First-principles data

Formula & Symmetry & System & Theory & Remark & Enthalpy of formation [eV per atom] & expt. \\
\hline
N$_3$NbSnSr & Pbcn & - & DFT (r2SCAN) & - & -0.89 & - \\
O$_3$ScY & R3c & - & DFT-LDA & - & -3.92 & - \\
Ga$_3$IrSr & I4mm & - & hybrid DFT (HSE06) & - & -0.54 & - \\
CuGaHg$_2$S$_2$Se$_2$ & Cm & 2 + 2 superlattice & SevenNet-0 (machine-learned potential) & - & -0.34 & - \\
CdCo$_2$MgO$_4$ & R3m & - & DFT (r2SCAN) & not the ground state & -1.50 & - \\
Bi$_6$O$_8$S$_5$ & P$\bar{1}$ & no spin & r2SCAN+rVV10 & - & -1.14 & - \\
MoTi & Cmm2 & - & hybrid DFT (HSE06) & doubtful: it includes the strain energy of another functional's geometry & 0.01 & - \\
damiaoite (In$_2$Pt) & - & - & DFT-LDA & doubtful: it includes the strain energy of another functional's geometry & -0.45 & - \\
Sn2InN & R3m & - & RPA@r2SCAN & - & 0.30 & - \\
Hf$_2$Se$_4$Te$_2$V & P3m1 & - & rVV10 & - & -0.89 & - \\
hexagonal GeSb$_4$Te$_7$ & P$\bar{3}$m1 & - & optB86b-vdW & - & -0.12 & formation enthalpy -135.32 kJ/mol, or -0.11687 eV/atom (layered tetradymite-like, 298 K, silver-saturated, extrapolated from 455-505 K, EMF of galvanic cells) \\
MnCuZnP2 & Pm & - & r2SCAN+rVV10 & - & -0.17 & - \\
InGa5P3Sb3 & P3m1 & - & hybrid DFT (HSE06) & - & -0.24 & - \\
SrPd & P63/mmc & - & DFT (r2SCAN) & - & -0.59 & - \\
AuCs$_3$Ge$_4$ & Pmmn & - & DFT (r2SCAN) & - & -0.35 & - \\
Ac$_4$N$_2$SSe$_2$ & C2/m & - & r2SCAN+rVV10 & - & -2.08 & - \\
Nb3Mn2Fe & P4/mmm & - & MACE-MPA-0 (machine-learned potential) & - & -0.12 & - \\
CaO$_{11}$V$_4$ & Cmcm & - & DFT (r2SCAN) & - & -2.65 & - \\
Bi$_3$LaSr$_3$ & P2$_1$3 & - & r2SCAN+rVV10 & - & -1.20 & - \\
Rh6In2C & P4/mmm & - & DFT (r2SCAN) & - & -0.20 & - \\
half-Heusler BiCoHf & F$\bar{4}$3m & - & DFT (r2SCAN) & - & -0.32 & - \\
Al$_2$CaSb$_4$Sr$_2$ & C2/m & - & r2SCAN+rVV10 & - & -0.84 & - \\
GaSe$_8$Ti$_4$ & F$\bar{4}$3m & - & DFT (r2SCAN) & - & -1.23 & - \\
CaPdRh & Imma & - & DFT (r2SCAN) & - & -0.56 & - \\
AgCo$_4$Ir & P3m1 & - & DFT (PBEsol) & - & 0.19 & - \\
Be$_4$Cd$_2$SSe$_5$ & P1 & - & MS0 & doubtful: it includes the strain energy of another functional's geometry & -0.81 & - \\
Al$_2$Hf$_2$O$_7$ & C2/m & - & hybrid DFT (HSE06) & - & -3.17 & - \\
Ca$_4$IrZn & C2/c & - & DFT (r2SCAN) & - & -0.28 & - \\
PdSn$_3$Y$_3$ & C2/m & - & DFT (r2SCAN) & - & -0.90 & - \\
BaH$_6$Te & C2 & - & DFT (PBEsol) & - & 0.14 & - \\
Au$_2$SiTe$_3$ & Cmc2$_1$ & - & vdW-DF-cx & - & 0.17 & - \\
AgHfRbTe$_3$ & P2$_1$/m & - & DFT (r2SCAN) & - & -0.93 & - \\